DFT results

[r²SCAN] MgSc2HfO6 (R3): second-order elastic constant C15 = -6.0 GPa